DFT results

* Li4CoTeO6 (C2): harmonic phonons (r2SCAN, with PBEsol+U's Born charges) zero-point vibrational energy (ZPVE) from the r2SCAN meta-GGA 68.1 meV atom⁻¹, highest phonon frequency calculated with r2SCAN 715 cm⁻¹, minimum r2SCAN phonon frequency at cell-doubling zone-boundary points (negative if imaginary) 61 cm⁻¹, ω_upper/ω_lower of the lowest phonon gap (r2SCAN, 1 if none) 1, volumetric heat capacity at 298 K in the harmonic approximation (r2SCAN) 3.402 MJ/(m³·K)